formula	symmetry	method	result	experiment
Zr₃Nb₂Si₃C	P6₃/mcm, no. 193	PBEsol, quasi-harmonic to first order, at constant pressure, with the electrons' part, if any	C_p at room temperature (PBEsol) 195.3 J/(mol K)	-
Zr2TaC2N	P-3m1	PET-OMAD-S (machine-learned potential)	entropy at 298.15 K 110.46 J/(mol K)	-
rock-salt indium mononitride (InN)	Fm3̄m, no. 225	PET-OMAD-S (machine-learned potential)	linear CTE α_avg (300 K) 12.65 10⁻⁶/K; Gruneisen gamma at room temperature 2.324; isobaric heat capacity at room temperature 43.68 J/(mol K); entropy at 298.15 K 48.14 J/(mol K)	InN (hexagonal, P63mc): standard entropy 43.5 J/(mol K) (298 K); InN (wurtzite, P63mc): linear thermal expansion coefficient 3.8 10⁻⁶/K (298 K), heat capacity 41.8 J/(mol K) (300 K)
ZrTiN₂	P4/mmm, no. 123	PET-OMAD-S (machine-learned potential)	linear CTE α_avg (300 K) 8.168 10⁻⁶/K; Gruneisen gamma at room temperature 2.099; isobaric heat capacity at room temperature 78.00 J/(mol K); entropy at 298.15 K 71.28 J/(mol K)	-